Calculated properties

compound, symmetry, system, theory, remark, surface energy per unit area [J m⁻²]
orthorhombic BaMn2O3(010), Immm, "BaMn2O3-terminated, with BaMn2O3 beneath", r2SCAN+U, -, 0.81
orthorhombic PtCdIn2(010), Cmcm, -, r²SCAN, -, 0.64
monoclinic KNaTl2O2(010), Cm, film thickness 3.5 Å, WC, doubtful: it includes the strain energy of another functional's geometry, 0.38
hexagonal Pt3In2Sn(0001), P6/mmm, -, r²SCAN, perhaps lowered by a distortion, 0.83
orthorhombic BiAlO3(001), Pcca, film thickness 19.6 Å, r²SCAN, -, 1.71
trigonal La4Ir9B2(01-13), P-3m1, -, r2SCAN+rVV10, -, 2.16
monoclinic Zr5N2(301), C2/c, -, GGA-PBEsol, -, 2.24
YZr4N4, I4/m, "(310) surface, ending in YZr4N4 over YZr4N4", r²SCAN, -, 1.46